First-principles data

formula; space group; functional; remark; result
BIr3Sc; Pm-3m; r²SCAN; -; net moment m per formula unit 0.00 Bohr magnetons
Mg4ScZn5; P4/mmm; r²SCAN; -; net magnetic moment 0.37 μB/formula unit
thulium orthoborate (TmBO3); Ama2; r²SCAN; 4f moments left out; total spin moment 0.00 μB/formula unit
Li2LuNO; P3m1; r²SCAN; -; net moment per formula unit 0.00 μB
Sr2FeSi2O7; P-421m; r²SCAN; -; magnetic moment 0.00 μB/formula unit
Sr2Ir5B4; Fmmm; r²SCAN; -; net magnetic moment 0.00 μB per formula unit
EuNpO8P2; P-1; r²SCAN+U; -; total spin moment 10.00 μB per formula unit
PdSr2; P-62m; r²SCAN; -; total spin moment 0.00 μB per formula unit
O10Ru3V2; P4_2/mnm; r²SCAN+rVV10; -; net moment 0.00 μB/formula unit
CdNbW8; C2/m; r²SCAN; -; magnetic moment 0.00 μB per formula unit
CdRu2Tm3; P4/mmm; r²SCAN; 4f moments left out; net moment per formula unit 0.00 μB
O14RhTa5; P-1; r²SCAN+rVV10; -; magnetic moment 0.00 μB/formula unit